trigonal Na2PtF6 (P321) was studied in r2SCAN (remark: signs depend on the cell's orientation), where its Pockels coefficient (r41) equals -0.64 pm/V and its Pockels coefficient (r11) equals 0.12 pm/V. Within r2SCAN, cubic HoHO (F-43m) (remark: signs depend on the cell's orientation) is found to have a Pockels coefficient (r41) of -2.68 pm/V.